{"compound": "hexagonal SrSn3O4", "space_group": "P-62c, No. 190", "method": "HSEsol", "theoretical Eg (direct) [eV]": 2.19, "theoretical fundamental gap including spin–orbit effects [eV]": 2.18, "mass per unit volume [g/cm^3]": 6.04, "energy relative to competing phases [meV per atom]": 95}
{"compound": "triclinic C16H23N3O6", "space_group": "P1, No. 1", "method": "r²SCAN+rVV10", "C44 [GPa]": 6.7, "C55 [GPa]": 10.6, "C66 [GPa]": 3.1, "C14 [GPa]": -1.3, "C15 [GPa]": 4.3, "C16 [GPa]": -2.0}
{"compound": "Cr3NiAs4", "space_group": "P2/m", "method": "r²SCAN + spin-orbit coupling", "μ_orb of Ni (spins ∥ b) [μ_B]": 0.048}
{"compound": "hexagonal ScCo2(10-10) surface", "space_group": "P63/mmc, No. 194", "system": "12.4 Å thick layer", "method": "PBEsol", "magnetization M [μ_B/atom]": 0.57}